Simulation summary

With r²SCAN+U, we obtain for Mn3TeO6 (R-3, rhombohedral) a density of 5.28 g/cm³ and an energy above competing phases of 9 meV/atom. As measured, it has a density of 5.19 g/cm³ (Mg3TeO6 type, pycnometry). Calculations on Mn3B (Cmcm, orthorhombic) with DFT (r2SCAN) yield a density of 6.77 g/cm³, an energy above competing phases of 18 meV/atom, a cohesive energy of 4.19 eV/atom and a states at Fermi level of 0.23 per eV per atom. Calculations on Re6ZrB3 (P6_3mc, hexagonal) with DFT (r2SCAN) yield a density of 16.50 g/cm³, an energy above competing phases of 123 meV/atom, a cohesive energy of 7.14 eV/atom and a states at Fermi level of 0.47 per eV per atom. Calculations on Sr15CaSc32O64 (Fmm2) with DFT (r2SCAN) yield a density of 4.52 g/cm³, an energy above competing phases of 32 meV/atom and a cohesive energy of 6.65 eV/atom. Calculations on Hf6BaN8 (P2/m, monoclinic) with r²SCAN+rVV10 yield a density of 10.42 g/cm³, an energy above competing phases of 24 meV/atom, a cohesive energy of 7.24 eV/atom and a states at Fermi level of 0.17 per eV per atom. Calculations on 45Al2O3–38.5Y2O3–16.5SiO2 glass (mol%) with a learned potential yield a density of 3.944 g/cm³, a number density of 77.684 atoms/nm³ and a mean coordination of the cations of 5.228. Calculations on SnMn6Nb2Ti3 (P-3m1, trigonal) with DFT (r2SCAN) yield a density of 6.98 g/cm³, a cohesive energy of 4.20 eV/atom and a states at Fermi level of 0.51 per eV per atom. With hybrid DFT (HSE06), we obtain for YSr2SbO6 (C2/m, monoclinic) a density of 5.712 g/cm³, a mean distance to the nearest neighbour of 2.113 Å, a lattice constant a of 10.03 Å, a lattice constant b of 5.828 Å, a lattice constant c of 5.854 Å and a β of the conventional cell of 125.0 °. With DFT (r2SCAN), we obtain for AlCa2LiC2 (Ibam, orthorhombic) a density of 2.78 g/cm³, an energy above competing phases of 242 meV/atom and a cohesive energy of 4.11 eV/atom. Calculations on Cs2CuVTe3S (P-1) with DFT (r2SCAN) yield a density of 4.53 g/cm³, an energy above competing phases of 14 meV/atom and a cohesive energy of 3.36 eV/atom.